DFT results

1. PdIn2 (I4/mcm): HISS+SOC (remark: doubtful) density of states within about 0.2 eV of the Fermi energy 0.316 states/eV per atom
2. non-crystalline O0.75W0.25, sodium interstitial (Na_i), mean value for the sites sampled: hybrid DFT (HSE06) (remark: this method failed its lab check; a learned potential made the glass; the carrier often lies away from the defect) (+1/0) charge transition level above the VBM 3.33 eV, (+1/0) charge transition level below the CBM 0.44 eV
3. alpha-zinc metaphosphate, nitrogen atom occupying an oxygen lattice site (NO), Wyckoff site 8f, x = 0.15, y = 0.49, z = 0.46: r2SCAN with HSE06 band edges (remark: further charges may be stable) zero-phonon line for electron capture in charge state 0 4.61 eV, E_rel (e⁻ capture at q = 0) 1.40 eV, mean phonon energy of the q → q − 1 electron-capture transition with q = 0 97 meV, Huang–Rhys factor S (lower bound, electron capture, q = 0) 14.4, classical activation energy for non-radiative electron capture by a centre of charge 0 1.84 eV, peak photon energy emitted if electron capture by the 0 charge state is radiative 3.21 eV
4. cubic Tl2AgGaF6 (Fm-3m): DFT (r2SCAN) average Bader charge of Tl 0.90 e, average Bader charge of Ag 0.81 e, average Bader charge of Ga 2.18 e, average Bader charge of F -0.80 e